Computed values

compound; space group; theory; result
Cs8H5F3; R-3m; HSE06 hybrid DFT; "calculated least direct gap 3.58 eV; calculated band gap with spin-orbit coupling 3.58 eV"
Cs2O12Pu3Sr; #166; r2SCAN meta-GGA; "calculated least direct gap 1.13 eV; calculated band gap with spin-orbit coupling 0.79 eV"
B2Na3O6Sc; #14; r2SCAN meta-GGA; calculated least direct gap 4.44 eV
vanadium dioxide; #87; HSE06 hybrid DFT; calculated least direct gap 2.59 eV